Calculated properties

When Ta2C in R-3m is calculated with DFT-PBEsol, the lowest zone-center optical phonon frequency (negative if imaginary) is 134.6 cm⁻¹.

When LuZr2N3 in I4/mmm is calculated with MACE-MPA-0 (machine-learned potential), the lowest zone-center optical phonon frequency (negative if imaginary) is 135.8 cm⁻¹.

We ran DFT-HSE06 on cubic CrFe₄Pd in F4̄3m, no. 216 and found that its net magnetic moment μ is 2.72 μB per atom.

We ran r2SCAN+rVV10 on orthorhombic Br₇NaSr₃ in Cmcm, no. 63 and found that its hole effective mass along the b axis is 0.51 m_0 and its hole eff. mass (c direction) is 9.9 m_0.

When rhombohedral Au₄InMg₂Y in R3̄m, no. 166 is calculated with DFT-r2SCAN, the PDOS(E_F) of yttrium 4d orbitals per eV per atom of Y is 0.90, the PDOS(E_F) of gold 5d orbitals per eV per atom of Au is 0.064, the PDOS(E_F) of indium 5s orbitals per eV per atom of In is 0.090 and the PDOS(E_F) of indium 5p orbitals per eV per atom of In is 0.50.

We ran DFT-r2SCAN on rhombohedral B₂BaO₆Pt in R3̄, no. 148 (absolute temperature 300 K) and found that its phonon thermal conductivity along the a axis is 8.7 W/m-K, its b-axis lattice thermal conductivity is 8.7 W/m-K and its lattice thermal conductivity along the c axis is 4.7 W/m-K.

When the (111) face of cubic CuNb₆Pt in Pm3̄, no. 200 is calculated with DFT-r2SCAN, the H adsorption energy (r2SCAN) is -1.277 eV.

When the (110) face of tetragonal Mo₃Ta₂ in P4/mmm, no. 123 (film 9.0 angstroms in thickness) is calculated with DFT (LDA), the calculated energy band gap is 0.00 eV.

We ran r2SCAN with HSE06 band edges on gallium on the silver site (Ga(Ag)) in chalcopyrite silver gallium sulfide (remark: further charges may be stable) and found that its trap level E_t − E_v (2+/0) is 1.43 eV and its trap depth E_c − E_t (2+/0) is 0.82 eV.

We ran MS1 on orthorhombic Co₂Fe₃Zr in Imm2, no. 44 and found that its density of states N(E) averaged over approximately E_F ± 0.4 eV is 0.698 states/eV per atom, its DOS spin polarization near E_F is -46.47 % and its largest on-site spin moment is 2.943 Bohr magnetons.

We ran r2SCAN+U on monoclinic CuMnO₈P₂ in P2₁/m, no. 11 (absolute temperature 300 K) and found that its κ_ph is 3.2 W/m-K, its monoisotopic lattice thermal conductivity is 3.2 W/m-K, its κ_L at 100 nm grain size is 2.6 W/m-K, its lattice thermal diffusivity is 1.4 mm²/s, its heat capacity at constant volume (C_v) is 2.24 MJ/(m³ K) and its heat-capacity-weighted anharmonic linewidth-to-frequency ratio in percent is 2.7.

We ran r2SCAN+rVV10 on triclinic C₁₈H₁₈N₂O in P1̄, no. 2 and found that its N 2p orbital occupancy per atom is 3.4 and its occupied N 2p band centre relative to the VBM is -4.92 eV.

When rhombohedral AgLa₃Ni₈ in R3m, no. 160 is calculated with DFT-r2SCAN, the zz component of the Ag electric-field-gradient tensor in its principal axis system is -0.73 ×10²¹ V/m² and the electric field gradient asymmetry η at the silver nucleus is 0.00.

When 2H-vanadium ditelluride is calculated with r2SCAN+rVV10, the volume-normalized absorption cross section of a small nanosphere in water (400–700 nm) is 9.8 μm²/μm³ and the volume-normalized absorption cross section of a small nanosphere in water (700–1350 nm) is 4.7 μm²/μm³.

We ran HSE06+SOC on electrons as charge carriers in cubic Cd₃O₄Zn in P4̄3m, no. 215 and found that its Seebeck coefficient at room temperature and a carrier concentration of 1e+18 cm⁻³ is -271 μV/K, its Seebeck coefficient at room temperature and a carrier concentration of 1e+19 cm⁻³ is -106 μV/K and its Seebeck coefficient at room temperature and a carrier concentration of 1e+20 cm⁻³ is -29 μV/K.

When interstitial hydrogen (Hᵢ) in orthorhombic In₂O₅Ra₂ in Ima2, no. 46 (growth conditions most conducive to defect formation) is calculated with r2SCAN with HSE06 band edges, the energy of formation for net charge +1 with the electron chemical potential at the VBM is -1.11 eV, the energy of formation for net charge 0 with the electron chemical potential at the VBM is 0.76 eV and the energy of formation for net charge -1 with the electron chemical potential at the VBM is 2.93 eV.

We ran DFT-r2SCAN on Ti3MoC3 in Cmcm and found that its bulk modulus B_0 is 246 GPa.

We ran r2SCAN+SOC on positive charge carriers (holes) in monoclinic B₂BeNa₂O₅ in C2/c, no. 15 (remark: The holes are so heavy that they may hop rather than move in bands, which the calculation assumes) and found that its Seebeck coefficient at 900 K and a carrier concentration of 1e+18 cm⁻³ is 883 μV/K, its Seebeck coefficient at 900 K and a carrier concentration of 1e+19 cm⁻³ is 685 μV/K, its Seebeck coefficient at 900 K and a carrier concentration of 1e+20 cm⁻³ is 486 μV/K and its Seebeck coefficient at 900 K and a carrier concentration of 1e+21 cm⁻³ is 288 μV/K.

We ran DFT-r2SCAN on a random alloy of Zn0.875Cu0.125O in P63mc and found that its formation energy per atom is -1.48 eV/atom.

When orthorhombic AuCdRbSe₂ in Cmme, no. 67 is calculated with r2SCAN+rVV10, the Rb 4p orbital occupancy per atom is 6.0, the occupied Rb 4p band centre relative to the VBM is -11.09 eV, the Cd 4d orbital occupancy per atom is 10, the occupied Cd 4d band centre relative to the VBM is -8.23 eV, the Au 5d orbital occupancy per atom is 9.6 and the occupied Au 5d band centre relative to the VBM is -3.08 eV.

We ran r2SCAN+U on MgMnF6 in R-3 and found that its rms displacement of Mg along c at 298 K is 0.083 Å, its Mg RMS displacement ⊥ c at 298 K is 0.088 Å, its rms displacement of Mn along c at 298 K is 0.071 Å, its Mn RMS displacement ⊥ c at 298 K is 0.076 Å, its rms displacement of F along c at 298 K is 0.108 Å and its F RMS displacement ⊥ c at 298 K is 0.106 Å.

When Li3FeF6 in R-3 is calculated with DFT-r2SCAN, the bulk modulus B_0 is 57 GPa.

When rhombohedral Cl₃H₄NYb in R3, no. 146 is calculated with DFT-HSE06, the calculated energy band gap is 2.71 eV.

When N substituting for Si at the type-A CoSi₂(111)/Si(111) interface (1.95 x 10^14 cm^-2) is calculated with DFT-r2SCAN (remark: another sort of site lies lower; the contact is strongly strained; an idealized interface; this method failed its lab check), the E(interstitial at interface) − E(main interface site) is -0.96 eV, the energy at the Si site in bulk CoSi₂ relative to the main interface site is 2.15 eV and the E_rel of an interstitial in the CoSi₂ interior vs. the main interface site is 0.52 eV.